r2SCAN+U run on Mn2CoO5 (P-1, #2) finished: unit cell volume (Z = 2) = 168.2 Å³
PET-OMat-S (machine-learned potential) run on HgKBr3 (R3c, #161) finished: unit cell volume (hexagonal axes, Z = 6) = 1034 Å³
r2SCAN+rVV10 run on BaSe11O23 (Pc, #7) finished: unit cell volume = 1059 Å³, number of formula units Z = 2
SevenNet-0 (machine-learned potential) run on Ni9ScY2 (R-3m, #166) finished: unit cell volume (hexagonal axes) = 506.3 Å³, number of atoms in the cell = 36
r2SCAN+rVV10 run on BiRh4Mn4Sb3 (P-43m, #215) finished: unit cell volume = 228.7 Å³, number of atoms in the cell = 12, volume per atom = 19.06 Å³
r²SCAN run on Yb2ThS4 (I-42d) finished: unit cell volume = 602.6 Å³, number of formula units Z = 4, volume per atom = 21.52 Å³
r²SCAN run on InMgBa4 (P4/mmm, #123) finished: unit cell volume = 295.3 Å³, number of atoms in the cell = 6
r²SCAN run on Al6Ga2Ag (C2/c, #15) finished: unit cell volume (36 atoms) = 635.4 Å³
GGA-PBEsol run on Nb4As3 (Cmcm, #63) finished: unit cell volume (Z = 8) = 955.4 Å³
r²SCAN run on Sn5Rh3Ho2 (Cmc21, #36) finished: unit cell volume = 832.8 Å³, number of atoms in the cell = 40
HSE06+D3 run on YHSe2 (Pmn21, #31) finished: unit cell volume = 198.1 Å³, number of formula units Z = 2
GGA-PBEsol run on SiGe5N8 (Pm, #6) finished: unit cell volume = 170.8 Å³, number of formula units Z = 1, volume per atom = 12.20 Å³
BEEF-vdW run on Li6AsP (P-6m2) finished: unit cell volume = 121.0 Å³, number of atoms in the cell = 8
r²SCAN run on BiGa2Au2 (P-3m1, #164) finished: unit cell volume = 110.3 Å³, number of formula units Z = 1
GGA-PBEsol run on TiSiN2O (Cc, #9) finished: unit cell volume (20 atoms) = 283.6 Å³, volume per atom = 14.18 Å³
PET-OMAD-S+D3(BJ) (machine-learned potential) run on CdCl2 (R-3m, #166) finished: unit cell volume (hexagonal axes, Z = 6) = 419.7 Å³, volume per atom = 23.31 Å³